Ca4SnSb in P4/mmm, No. 123
functional: r2SCAN meta-GGA
bandwidth of hyperbolic dispersion: 0.00 eV
mean imaginary part of the interband dielectric function from 800 to 2500 nm: 1.3

Sc6Pt2In in Immm, No. 71
functional: r2SCAN meta-GGA
bandwidth of hyperbolic dispersion: 0.00 eV
mean imaginary part of the interband dielectric function from 800 to 2500 nm: 37

Sr2RhPd4Sn3 in P-4m2, No. 115
functional: r2SCAN meta-GGA
bandwidth of hyperbolic dispersion: 0.00 eV
mean imaginary part of the interband dielectric function from 800 to 2500 nm: 30

FeZn2 in Cmcm, No. 63
functional: r2SCAN meta-GGA
bandwidth of hyperbolic dispersion: 0.00 eV
mean imaginary part of the interband dielectric function from 800 to 2500 nm: 31

Zr4NiPd in Cmmm, No. 65
functional: r2SCAN meta-GGA
bandwidth of hyperbolic dispersion: 0.00 eV
mean imaginary part of the interband dielectric function from 800 to 2500 nm: 41

CaYPt2Ga2 in P-3m1, No. 164
functional: r2SCAN meta-GGA
bandwidth of hyperbolic dispersion: 0.00 eV
mean imaginary part of the interband dielectric function from 800 to 2500 nm: 27

Rh3In4 in R-3m
functional: r2SCAN meta-GGA
bandwidth of hyperbolic dispersion: 0.00 eV
mean imaginary part of the interband dielectric function from 800 to 2500 nm: 25

V9Ir in C2/m, No. 12
functional: r2SCAN meta-GGA
bandwidth of hyperbolic dispersion: 0.00 eV
mean imaginary part of the interband dielectric function from 800 to 2500 nm: 41

BaLaN4 in C2, No. 5
functional: r2SCAN meta-GGA
bandwidth of hyperbolic dispersion: 1.12 eV
mean imaginary part of the interband dielectric function from 800 to 2500 nm: 8.9

Y2MgAu4Zn3 in P-4m2, No. 115
functional: r2SCAN meta-GGA
bandwidth of hyperbolic dispersion: 0.00 eV
mean imaginary part of the interband dielectric function from 800 to 2500 nm: 40

ScMgZr6 in Amm2
functional: r2SCAN meta-GGA
bandwidth of hyperbolic dispersion: 0.00 eV
mean imaginary part of the interband dielectric function from 800 to 2500 nm: 48

LaAgAuAl2 in I-4m2, No. 119
functional: r2SCAN meta-GGA
bandwidth of hyperbolic dispersion: 0.00 eV
mean imaginary part of the interband dielectric function from 800 to 2500 nm: 27

Sr3In8Al3 in Immm
functional: r2SCAN meta-GGA
bandwidth of hyperbolic dispersion: 0.00 eV
mean imaginary part of the interband dielectric function from 800 to 2500 nm: 49

Mg2HfTa3N6 in C2/m
functional: r2SCAN meta-GGA
bandwidth of hyperbolic dispersion: 0.85 eV
mean imaginary part of the interband dielectric function from 800 to 2500 nm: 22

CaNiBi2 in P4/nmm, No. 129
functional: r²SCAN+rVV10
bandwidth of hyperbolic dispersion: 0.00 eV
mean imaginary part of the interband dielectric function from 800 to 2500 nm: 29

Ca2PdAg3 in Cm
functional: r2SCAN meta-GGA
bandwidth of hyperbolic dispersion: 0.00 eV
mean imaginary part of the interband dielectric function from 800 to 2500 nm: 24

BiIn2Se4 in Imma
functional: r²SCAN+rVV10
bandwidth of hyperbolic dispersion: 0.00 eV
mean imaginary part of the interband dielectric function from 800 to 2500 nm: 2.2

SrAg4Zn2 in I4/mmm, No. 139
functional: r2SCAN meta-GGA
bandwidth of hyperbolic dispersion: 0.00 eV
mean imaginary part of the interband dielectric function from 800 to 2500 nm: 40

Ca4MgGa2 in R-3m
functional: r2SCAN meta-GGA
bandwidth of hyperbolic dispersion: 0.00 eV
mean imaginary part of the interband dielectric function from 800 to 2500 nm: 27

Zr2AuZn2 in C2/m, No. 12
functional: r2SCAN meta-GGA
bandwidth of hyperbolic dispersion: 0.00 eV
mean imaginary part of the interband dielectric function from 800 to 2500 nm: 44

BaRhAuSb2 in P4/nmm, No. 129
functional: r²SCAN+rVV10
bandwidth of hyperbolic dispersion: 0.00 eV
mean imaginary part of the interband dielectric function from 800 to 2500 nm: 22

Ag2Ga2Al3 in P-1, No. 2
functional: r2SCAN meta-GGA
bandwidth of hyperbolic dispersion: 0.00 eV
mean imaginary part of the interband dielectric function from 800 to 2500 nm: 62

Sc2HfZr6 in C2/m, No. 12
functional: r2SCAN meta-GGA
bandwidth of hyperbolic dispersion: 0.00 eV
mean imaginary part of the interband dielectric function from 800 to 2500 nm: 46

Ca2Zn7Al in P-4m2, No. 115
functional: r2SCAN meta-GGA
bandwidth of hyperbolic dispersion: 0.00 eV
mean imaginary part of the interband dielectric function from 800 to 2500 nm: 28

Ca5Mg4 in I4/mmm, No. 139
functional: r2SCAN meta-GGA
bandwidth of hyperbolic dispersion: 0.00 eV
mean imaginary part of the interband dielectric function from 800 to 2500 nm: 43

Mo4GaAlC2 in P-6m2, No. 187
functional: r2SCAN meta-GGA
bandwidth of hyperbolic dispersion: 0.00 eV
mean imaginary part of the interband dielectric function from 800 to 2500 nm: 28

La2Ir3AuGa4 in P-4m2, No. 115
functional: r2SCAN meta-GGA
bandwidth of hyperbolic dispersion: 0.00 eV
mean imaginary part of the interband dielectric function from 800 to 2500 nm: 37

KGe2Cl6 in C2/m, No. 12
functional: r²SCAN+rVV10
bandwidth of hyperbolic dispersion: 2.34 eV
mean imaginary part of the interband dielectric function from 800 to 2500 nm: 0.00

Ni2Pd2SnSi in P4mm, No. 99
functional: r2SCAN meta-GGA
bandwidth of hyperbolic dispersion: 0.00 eV
mean imaginary part of the interband dielectric function from 800 to 2500 nm: 38

ZrIn2Sb in P4mm, No. 99
functional: r2SCAN meta-GGA
bandwidth of hyperbolic dispersion: 0.00 eV
mean imaginary part of the interband dielectric function from 800 to 2500 nm: 53

Ag2AuTe2 in C2/m, No. 12
functional: r²SCAN+rVV10
bandwidth of hyperbolic dispersion: 0.38 eV
mean imaginary part of the interband dielectric function from 800 to 2500 nm: 14

Mo2Ni in I4/mmm, No. 139
functional: r2SCAN meta-GGA
bandwidth of hyperbolic dispersion: 0.00 eV
mean imaginary part of the interband dielectric function from 800 to 2500 nm: 55